Computed values

## Lu$_{2}$FeC$_{4}$ (space group Ibam)
r2SCAN meta-GGA results
lutetium electric field gradient (V$_{zz}$): 11.1 ×10²¹ V/m²
lutetium electric field gradient (EFG) asymmetry parameter: 0.17
magnitude of C$_{Q}$(Lu): 936 MHz
Lu NQR frequency ν$_{NQR}$ (highest line): 200 MHz
iron electric field gradient (V$_{zz}$): -7.84 ×10²¹ V/m²
iron electric field gradient (EFG) asymmetry parameter: 0.44

## FePdSb$_{6}$ (space group C2/m)
r2SCAN meta-GGA results
iron electric field gradient (V$_{zz}$): -1.21 ×10²¹ V/m²
iron electric field gradient (EFG) asymmetry parameter: 0.76

## Fr2AgGaCl6 (space group Fm-3m)
r²SCAN+rVV10 results
francium electric field gradient (V$_{zz}$): 0.00 ×10²¹ V/m²
silver electric field gradient (V$_{zz}$): 0.00 ×10²¹ V/m²
gallium electric field gradient (V$_{zz}$): 0.00 ×10²¹ V/m²
chlorine electric field gradient (V$_{zz}$): 16.5 ×10²¹ V/m²
chlorine electric field gradient (EFG) asymmetry parameter: 0.00
magnitude of C$_{Q}$(Cl): 32.6 MHz

## Fr$_{2}$TlBiCl$_{6}$ (space group P2$_{1}$/c)
r²SCAN+rVV10 results
francium electric field gradient (V$_{zz}$): 7.48 ×10²¹ V/m²
francium electric field gradient (EFG) asymmetry parameter: 0.53
thallium electric field gradient (V$_{zz}$): -1.22 ×10²¹ V/m²
thallium electric field gradient (EFG) asymmetry parameter: 0.41
bismuth electric field gradient (V$_{zz}$): 0.78 ×10²¹ V/m²
bismuth electric field gradient (EFG) asymmetry parameter: 0.61

## FrHgCmSe$_{3}$ (space group Cmcm)
r²SCAN+rVV10 results
francium electric field gradient (V$_{zz}$): 13.0 ×10²¹ V/m²
francium electric field gradient (EFG) asymmetry parameter: 0.07

## L12 Pd$_{3}$Cu
r2SCAN meta-GGA results
palladium electric field gradient (V$_{zz}$): 1.29 ×10²¹ V/m²
palladium electric field gradient (EFG) asymmetry parameter: 0.00
magnitude of C$_{Q}$(Pd): 20.6 MHz
Pd NQR frequency ν$_{NQR}$ (highest line): 6.18 MHz
copper electric field gradient (V$_{zz}$): 0.00 ×10²¹ V/m²

## mullite-type GdMn$_{2}$O$_{5}$
r²SCAN+U results
gadolinium electric field gradient (V$_{zz}$): 11.9 ×10²¹ V/m²
gadolinium electric field gradient (EFG) asymmetry parameter: 0.31
magnitude of C$_{Q}$(Gd): 365 MHz
Gd NQR frequency ν$_{NQR}$ (highest line): 186 MHz

## C$_{17}$H$_{17}$ClN$_{2}$O (space group P$\bar{1}$)
r²SCAN+rVV10 results
oxygen electric field gradient (V$_{zz}$): -14.6 ×10²¹ V/m²
oxygen electric field gradient (EFG) asymmetry parameter: 0.45
magnitude of C$_{Q}$(O): 9.03 MHz
O NQR frequency ν$_{NQR}$ (highest line): 2.61 MHz
chlorine electric field gradient (V$_{zz}$): 34.8 ×10²¹ V/m²
chlorine electric field gradient (EFG) asymmetry parameter: 0.15

## C$_{4}$H$_{10}$CdN$_{6}$OS$_{2}$ (space group P2/c)
r²SCAN+rVV10 results
sulfur electric field gradient (V$_{zz}$): 21.3 ×10²¹ V/m²
sulfur electric field gradient (EFG) asymmetry parameter: 0.49
magnitude of C$_{Q}$(S): 35.8 MHz
S NQR frequency ν$_{NQR}$ (highest line): 18.6 MHz

## SiO2 (space group Pm-3m)
r2SCAN meta-GGA results
silicon electric field gradient (V$_{zz}$): -0.74 ×10²¹ V/m²
silicon electric field gradient (EFG) asymmetry parameter: 0.18

## α-PbO2-type GeO$_{2}$ (space group Pbcn)
r2SCAN meta-GGA results
germanium electric field gradient (V$_{zz}$): 1.94 ×10²¹ V/m²
germanium electric field gradient (EFG) asymmetry parameter: 1
magnitude of C$_{Q}$(Ge): 9.21 MHz
Ge NQR frequency ν$_{NQR}$ (highest line): 1.40 MHz
oxygen electric field gradient (V$_{zz}$): -13.1 ×10²¹ V/m²
oxygen electric field gradient (EFG) asymmetry parameter: 0.40

## W$_{2}$MnRh$_{9}$ (space group P4/mmm)
r2SCAN meta-GGA results
tungsten electric field gradient (V$_{zz}$): -0.04 ×10²¹ V/m²
manganese electric field gradient (V$_{zz}$): 0.97 ×10²¹ V/m²
manganese electric field gradient (EFG) asymmetry parameter: 0.00
magnitude of C$_{Q}$(Mn): 7.71 MHz
Mn NQR frequency ν$_{NQR}$ (highest line): 2.31 MHz

## UOs$_{4}$B$_{4}$ (space group I4$_{1}$/acd)
r2SCAN meta-GGA results
boron electric field gradient (V$_{zz}$): 0.54 ×10²¹ V/m²
magnitude of C$_{Q}$(B): 0.534 MHz

## NiAlAm3S7 (space group P63)
r2SCAN meta-GGA results
nickel electric field gradient (V$_{zz}$): 1.44 ×10²¹ V/m²
nickel electric field gradient (EFG) asymmetry parameter: 0.00
magnitude of C$_{Q}$(Ni): 5.63 MHz
Ni NQR frequency ν$_{NQR}$ (highest line): 2.82 MHz
aluminum electric field gradient (V$_{zz}$): 0.24 ×10²¹ V/m²
aluminum electric field gradient (EFG) asymmetry parameter: 0.00

## Pd$_{8}$AsS$_{2}$ (space group C2/m)
r2SCAN meta-GGA results
arsenic electric field gradient (V$_{zz}$): 5.05 ×10²¹ V/m²
arsenic electric field gradient (EFG) asymmetry parameter: 0.12
magnitude of C$_{Q}$(As): 38.0 MHz
As NQR frequency ν$_{NQR}$ (highest line): 19.0 MHz
sulfur electric field gradient (V$_{zz}$): -1.84 ×10²¹ V/m²
sulfur electric field gradient (EFG) asymmetry parameter: 0.93

## I-Cu$_{2}$WS$_{4}$
r²SCAN+rVV10 results
sulfur electric field gradient (V$_{zz}$): 3.75 ×10²¹ V/m²
sulfur electric field gradient (EFG) asymmetry parameter: 0.69
magnitude of C$_{Q}$(S): 6.30 MHz
S NQR frequency ν$_{NQR}$ (highest line): 3.39 MHz

## Rb$_{3}$Ac$_{3}$ThSe$_{8}$ (space group R$\bar{3}$m)
r²SCAN+rVV10 results
thorium electric field gradient (V$_{zz}$): 11.6 ×10²¹ V/m²
thorium electric field gradient (EFG) asymmetry parameter: 0.00
magnitude of C$_{Q}$(Th): 871 MHz
Th NQR frequency ν$_{NQR}$ (highest line): 261 MHz

## LaCu2ScO2Se2 (space group P4mm)
r2SCAN meta-GGA results
oxygen electric field gradient (V$_{zz}$): -2.71 ×10²¹ V/m²
oxygen electric field gradient (EFG) asymmetry parameter: 0.74
magnitude of C$_{Q}$(O): 1.68 MHz
O NQR frequency ν$_{NQR}$ (highest line): 0.463 MHz

## CaOsBr$_{6}$ (space group C2/m)
r²SCAN+rVV10 results
calcium electric field gradient (V$_{zz}$): -1.99 ×10²¹ V/m²
calcium electric field gradient (EFG) asymmetry parameter: 0.09
magnitude of C$_{Q}$(Ca): 1.96 MHz
Ca NQR frequency ν$_{NQR}$ (highest line): 0.420 MHz

## KPuO$_{2}$(CO$_{3}$) (space group P6$_{3}$/mmc)
r²SCAN+U results
potassium electric field gradient (V$_{zz}$): 0.33 ×10²¹ V/m²
potassium electric field gradient (EFG) asymmetry parameter: 0.00
magnitude of C$_{Q}$(K): 0.484 MHz
K NQR frequency ν$_{NQR}$ (highest line): 0.242 MHz
carbon electric field gradient (V$_{zz}$): 2.89 ×10²¹ V/m²
carbon electric field gradient (EFG) asymmetry parameter: 0.00

## Cr(Se$_{2}$O$_{5}$)(SeO$_{4}$) (space group Cc)
r2SCAN meta-GGA results
chromium electric field gradient (V$_{zz}$): 6.90 ×10²¹ V/m²
chromium electric field gradient (EFG) asymmetry parameter: 0.99
magnitude of C$_{Q}$(Cr): 25.0 MHz
Cr NQR frequency ν$_{NQR}$ (highest line): 14.4 MHz

## TlAgO2 (space group R-3m)
r2SCAN meta-GGA results
thallium electric field gradient (V$_{zz}$): 13.4 ×10²¹ V/m²
thallium electric field gradient (EFG) asymmetry parameter: 0.00
silver electric field gradient (V$_{zz}$): -19.6 ×10²¹ V/m²
silver electric field gradient (EFG) asymmetry parameter: 0.00
oxygen electric field gradient (V$_{zz}$): 1.72 ×10²¹ V/m²
oxygen electric field gradient (EFG) asymmetry parameter: 0.00

## Nb2TeO8 (space group C2/m)
r2SCAN meta-GGA results
niobium electric field gradient (V$_{zz}$): 4.28 ×10²¹ V/m²
niobium electric field gradient (EFG) asymmetry parameter: 0.65
magnitude of C$_{Q}$(Nb): 33.1 MHz
Nb NQR frequency ν$_{NQR}$ (highest line): 5.33 MHz
tellurium electric field gradient (V$_{zz}$): -5.73 ×10²¹ V/m²
tellurium electric field gradient (EFG) asymmetry parameter: 0.50

## SrFeCoP$_{2}$ (space group I$\bar{4}$m2)
r2SCAN meta-GGA results
cobalt electric field gradient (V$_{zz}$): -1.12 ×10²¹ V/m²
cobalt electric field gradient (EFG) asymmetry parameter: 0.00
magnitude of C$_{Q}$(Co): 11.3 MHz
Co NQR frequency ν$_{NQR}$ (highest line): 2.43 MHz
phosphorus electric field gradient (V$_{zz}$): 0.92 ×10²¹ V/m²
phosphorus electric field gradient (EFG) asymmetry parameter: 0.15